When a neutral Ag vacancy in monoclinic Ag3 Bi1 Cd2 O6 [C2/m, No. 12] (4g (0, 0.35, 0), silver-rich growth) is calculated with DFT (r2SCAN), the unrelaxed defect formation energy is 1.81 eV and the ΔM_net is 0.0 μB.
When a neutral Mg vacancy in tetragonal Ga5 Mg1 Sc4 [P4/mmm, No. 123] (Mg-rich conditions) is calculated with DFT (r2SCAN), the unrelaxed defect formation energy is 0.73 eV and the ΔM_net is 0.0 μB.
When a neutral Na vacancy in monoclinic Ge1 Na1 O5 Ta1 [C2/c, No. 15] (Na-rich conditions) is calculated with DFT (r2SCAN), the unrelaxed defect formation energy is 5.97 eV and the ΔM_net is 1 μB.
When a neutral La vacancy in LaPdIn2 [Cmcm] (La-rich) is calculated with DFT (r2SCAN), the unrelaxed defect formation energy is 2.85 eV and the ΔM_net is 0.0 μB.
When a neutral S vacancy in monoclinic Ag1 F2 O6 S2 [P21/c, No. 14] (Wyckoff position 4e at (0.15, 0.22, 0.33), S-rich limit) is calculated with DFT (r2SCAN), the unrelaxed defect formation energy is 13.62 eV and the ΔM_net is 0.0 μB.
When a neutral S vacancy in AgCr2S4 [Fd-3m] (S-rich) is calculated with DFT (r2SCAN), the unrelaxed defect formation energy is 2.12 eV and the ΔM_net is 1.1 μB.
When a neutral Y vacancy in orthorhombic Sn2 Y1 [Cmcm, No. 63] (Y-rich conditions) is calculated with DFT (r2SCAN), the unrelaxed defect formation energy is 3.79 eV.
We ran DFT (r2SCAN) on a neutral Sr vacancy in orthorhombic Cu3 In4 N5 Sr8 [Immm, No. 71] (Wyck. 8l, x/a = 0, y/b = 0.35, z/c = 0.21, Sr-rich chemical potential limit) and found that its unrelaxed defect formation energy is 4.03 eV and its ΔM_net is 0.0 μB.
When a neutral Ni vacancy in cubic Ni4 Sn1 Zr1 [F-43m, No. 216] (Ni-rich conditions) is calculated with DFT (r2SCAN), the unrelaxed defect formation energy is 1.62 eV and the ΔM_net is 0.0 μB.
When a neutral C vacancy in monoclinic C6 Ta5 V1 [C2/m, No. 12] (Wyckoff position 8j (0.25, 0.33, 0.75), C-rich limit) is calculated with DFT (r2SCAN), the unrelaxed defect formation energy is 0.78 eV and the ΔM_net is 0.4 μB.
When a neutral Te vacancy in tetragonal ordered Cd0.5Zn0.5Te [P-4m2, No. 115] (Te-rich conditions) is calculated with r²SCAN+rVV10, the unrelaxed defect formation energy is 4.07 eV and the ΔM_net is 0.0 μB.
We ran DFT (r2SCAN) on a neutral S vacancy in wurtzite-stannite Cu2ZnGeS4 [Pmn21] (site 2a at 0 0.34 0.87, S-rich) and found that its unrelaxed defect formation energy is 3.21 eV and its ΔM_net is 0.0 μB.
We ran DFT (r2SCAN) on a neutral Pd vacancy in cubic Dy4 Ga12 Pd1 [Im-3m, No. 229] (Pd-rich conditions) and found that its unrelaxed defect formation energy is 3.08 eV and its change in the non-4f part of the net moment is 0.0 μB.
We ran DFT (r2SCAN) on a neutral Zn vacancy in rhombohedral O5 Sc2 Zn2 [R3m, No. 160] (3a position, fractional coordinates 0, 0, 0, zinc-rich environment) and found that its unrelaxed defect formation energy is 7.10 eV and its ΔM_net is 2 μB.
We ran r²SCAN+rVV10 on a neutral Cd vacancy in rhombohedral ordered Cd0.5Zn0.5Se [R3m, No. 160] (Cd-rich conditions) and found that its unrelaxed defect formation energy is 3.80 eV.
When a neutral O vacancy in monoclinic CuNb2O6 (Wyckoff position 4e at (0.44, 0.08, 0.84), O-rich limit) is calculated with DFT (r2SCAN), the unrelaxed defect formation energy is 4.86 eV.
We ran DFT (r2SCAN) on a neutral Sc vacancy in CaFe2O4-type SrSc2O4 (Wyckoff position 4c at (0.07, 0.25, 0.39), Sc-rich limit) and found that its unrelaxed defect formation energy is 15.00 eV.
When a neutral In vacancy in L12 Pt3In (In-rich conditions) is calculated with DFT (r2SCAN), the unrelaxed defect formation energy is 3.17 eV and the ΔM_net is 0.0 μB.
When a neutral Rh vacancy in monoclinic Al9 Rh2 [P21/c, No. 14] (Rh-rich conditions) is calculated with DFT (r2SCAN), the unrelaxed defect formation energy is 4.22 eV and the ΔM_net is 0.0 μB.
When a neutral Gd vacancy in GdO2 [C2/m] (Gd-rich) is calculated with DFT (r2SCAN), the unrelaxed defect formation energy is 14.70 eV and the ΔM_net is 4 μB.
We ran DFT (r2SCAN) on a neutral F vacancy in Sn3(PO4)F3 [R3] (F-rich) and found that its unrelaxed defect formation energy is 5.14 eV and its ΔM_net is 1 μB.
We ran DFT (r2SCAN) on a neutral N vacancy in orthorhombic C4 N1 Ti5 [Immm, No. 71] (N-rich conditions) and found that its unrelaxed defect formation energy is 3.64 eV and its ΔM_net is 0.0 μB.
We ran DFT (r2SCAN) on a neutral Ag vacancy in monoclinic Ag3 Au1 Ba6 [P21/m, No. 11] (Wyckoff position 2e at (0.81, 0.25, 0.47), Ag-rich limit) and found that its unrelaxed defect formation energy is 0.53 eV and its ΔM_net is 0.3 μB.
When a neutral Ca vacancy in tetragonal Ca1 Ge2 Ni2 [I4/mmm, No. 139] (Ca-rich conditions) is calculated with DFT (r2SCAN), the unrelaxed defect formation energy is 3.59 eV and the ΔM_net is 0.0 μB.